Simulation summary

EAM (force field) run on CoPdPt (P3m1) finished: cell volume V (Z = 1) = 40.90 Å³, volume per atom = 13.63 Å³
DFT-PBEsol run on Zr2TiWSi4 (Pmm2) finished: cell volume V (8 atoms) = 129.5 Å³
DFT (r2SCAN) run on BaCa2PSb (P4mm) finished: cell volume V (Z = 1) = 192.1 Å³
DFT (r2SCAN) run on La7TmNb24O72 (Cm) finished: cell volume V (208 atoms) = 2912 Å³